Simulation summary

| Formula | Symmetry | Case | Theory | Remark | Result |
|---|---|---|---|---|---|
| MgIn2Se2S2 | P1 | - | r2SCAN | - | cell volume per atom 27.2 A^3/atom |
| RbZnSbBr6 | P312 | - | r²SCAN+rVV10 | - | valence-band separation E_v1 − E_v2 0.75 eV |
| monoclinic HfO2 | P21/c | Ca on Hf's site next to Zr on Hf's site | r2SCAN | - | pair binding energy for (Ca_{Hf}-Zr_{Hf})′′ formed from Ca_{Hf}′′ + Zr_{Hf}× (positive = bound) 0.05 eV |
| chalcopyrite Ga2AsP | I-42d | Si on Ga's site, in the growth that favours it most | r²SCAN with HSE06 band edges | further charges may be stable | formation energy (charge +1, Fermi level at VBM) -0.56 eV; formation energy (charge -1, Fermi level at VBM) 3.38 eV |
| IrSe2F | R3m | for T = 300 K | r²SCAN+rVV10 | - | 50% thermal conductivity accumulation frequency 46 cm⁻¹; 90% thermal conductivity accumulation frequency 131 cm⁻¹ |
| CsSnSb | P6_3mc | temperature: 600, bands: hse06, carriers: electrons, doping: 19 | phonons at Γ and the response to a field (r²SCAN+rVV10) | - | AMSET input static dielectric constant ε_0 12.0; effective polar optical phonon energy ħω_po 11 meV |
| Sc3HfZr2Ni6 | C2/m | +2% (001) biaxial strain | PBEsol | - | lowest zone-center optical phonon frequency (negative if imaginary) -26.87 cm⁻¹ |
| ordered GeTe0.5S0.5 | P2_1/m | for T = 300 K | r2SCAN | - | median group velocity of heat-carrying phonons along the direction of lowest thermal conductivity 0.90 km/s; median phonon scattering time for heat-carrying modes in the direction of poorest heat conduction 3.5 ps |